First-principles data

Compound; Symmetry; Theory; Result
AlB2-type VB2; P6/mmm; DFT-HSE06; "unit cell volume (Z = 1) 22.86 Å³; volume per atom 7.620 Å³"
CaO; P4/mmm; DFT-r2SCAN; "unit cell volume 498.1 Å³; number of formula units Z 17; volume per atom 14.65 Å³"
Pb4FeRuTa2O12; #139; DFT-PBEsol; cell volume (Z = 2) 509.1 Å³
Zn2InP2; #139; PET-OMAD-S (machine-learned potential); "cell volume V (10 atoms) 182.0 Å³; volume per atom 18.20 Å³"
Ti; #223; SCAN+rVV10; conventional cell volume (8 atoms) 139.1 Å³
SrMgTaPt2; #119; optB86b-vdW; "unit-cell volume (Z = 2) 215.0 Å³; volume per atom 21.50 Å³"
rock-salt VO; -; AM05; unit-cell volume (8 atoms) 72.88 Å³
Na2CdSTe; #156; DFT-r2SCAN; "volume of the unit cell (5 atoms) 131.8 Å³; volume per atom 26.37 Å³"